First-principles data

formula  symmetry  theory  volume [Å3/atom]
Nb5Te2 (niobium telluride)  I4/mmm  HSE06+D3(BJ)  19.3